DFT results

Within PET-OMat-S (machine-learned potential), LiRuSc2 (Fm-3m) is found to have an E_f of -0.3 eV atom⁻¹.
NiRhZnGa (F-43m) was studied in DFT-r2SCAN (remark: elastically unstable), where its elastic stiffness constant C11 equals 175 GPa, its elastic stiffness constant C12 equals 198 GPa and its elastic stiffness constant C44 equals 98.9 GPa.
SnF4 (I41/a) was studied in DFT-r2SCAN, where its elastic stiffness constant C16 equals 6.2 GPa.
Within DFT-r2SCAN, CsIS3 (R3m) is found to have a cell parameter a of 7.436 Å, a unit cell dimension c of 10.52 Å, a density ρ of 3.521 g/cm^3, an average nearest-neighbor distance of 2.600 Å and a mean nearest-neighbour (NN) separation for sulfur of 2.317 Å.
Ni9Ge2Si (P4/mmm) was studied in DFT-HSE06, where its theoretical VBM–CBM gap equals 0.0 eV.
Within DFT-HSE06, V_Br[0] in Ca2H3Br (P-3m1) (54 atoms/cell) is found to have an average outward breathing displacement of the defect's nearest neighbours of -0.022 Å and a maximum atomic displacement in the host lattice of 0.039 Å.
fcc Cu(110) on a pyrite-type PtAs2(110) substrate was studied in r²SCAN+rVV10 with HSE06 band edges (remark: this method failed a lab check: a barrier's change between two metals on one substrate), where its Schottky barrier Φ_n equals 0.385 eV.
Within r²SCAN+rVV10, AlBe2CuTe4 (Pmn21) is found to have a magnetic moment of 0.0 Bohr magnetons per atom.
Within r²SCAN with HSE06 band edges, ScAs on AlN(0001) (remark: this method failed its lab check) is found to have a Schottky barrier Φ_n of 1.91 eV and a Schottky barrier Φ_p of 3.69 eV.
Within r²SCAN+rVV10, BiAgSrBa (F-43m) (evaluated at temperature T = 300 K) is found to have a phononic part of the thermal conductivity of 0.97 W/m-K, a lattice thermal conductivity κ_pure of isotopically pure material of 0.97 W/m-K, a lattice thermal conductivity at a grain size of 100 nm of 0.81 W/m-K, a phonon thermal diffusivity D_ph of 0.80 mm²/s, a C_V of 1.20 MJ/(m³ K) and an anharmonic linewidth/frequency (heat-capacity-weighted, %) of 4.1.
Co5RhO8 (R-3m) was studied in r²SCAN+U, where its phonon free energy F_ph(50 K) equals 79 meV atom⁻¹, its phonon free energy F_ph(100 K) equals 78 meV atom⁻¹, its phonon free energy F_ph(200 K) equals 72 meV atom⁻¹, its phonon free energy F_ph(298 K) equals 61 meV atom⁻¹, its phonon free energy F_ph(600 K) equals -8 meV atom⁻¹ and its phonon free energy F_ph(1000 K) equals -154 meV atom⁻¹.
PtSr2O4 (Pbam) was studied in DFT-r2SCAN, where its average Bader charge of Sr equals 1.57 e, its average Bader charge of Pt equals 1.48 e and its average Bader charge of O equals -1.16 e.
Zn3TeO6 (R-3) was studied in DFT-r2SCAN, where its density ρ equals 6.22 g/cm^3, its E_hull (compound itself excluded from the hull) equals 30 meV atom⁻¹ and its E_coh equals 3.82 eV atom⁻¹.
MoWNbC3 (Amm2) was studied in DFT-r2SCAN, where its E_f equals -0.2 eV atom⁻¹.
Within DFT-r2SCAN, Tl3AlCr2Se6 (C2/m) is found to have an average Bader volume of Tl of 28.6 Å3, an average Bader volume of Al of 5.8 Å3, an average Bader volume of Cr of 11.1 Å3 and an average Bader volume of Se of 28.5 Å3.
The (Sn_Si–Fe_i) defect complex in diamond cubic Si was studied in DFT-HSE06, where its binding energy of the complex for (Sn_Si-Fe_i)[+1] from Sn_Si[0] + Fe_i[+1] (positive = bound) equals 0.08 eV and its binding energy of the complex for (Sn_Si-Fe_i)[0] from Sn_Si[0] + Fe_i[0] (positive = bound) equals -0.05 eV.